Computed values

1. V2Pt (Fmmm): DFT (r2SCAN) occupation n_3d per V atom 3.9, E_F-referenced center of mass of the occupied V 3d partial DOS -1.53 eV, occupation n_5d per Pt atom 8.9, E_F-referenced center of mass of the occupied Pt 5d partial DOS -4.25 eV
2. La2PS (P4/mmm): r²SCAN+rVV10 interband ε_2 at 3 eV 5.0, interband ε_2 at 5 eV 5.7
3. As3Ba2O2Sr4 (I4/mmm): r²SCAN+rVV10 occupation n_2p per O atom 5.4, E_F-referenced center of mass of the occupied O 2p partial DOS -2.23 eV
4. amorphous ZrSiO4, O vacancy, mean over sites: hybrid DFT (HSE06) (remark: this method missed its lab check; a learned potential made the glass; only 1 of 6 sites gave a value) vertical charge transition level above the VBM, charge -1 to -2 6.18 eV, vertical trap depth below the conduction band edge for q = -1 → -2 -0.55 eV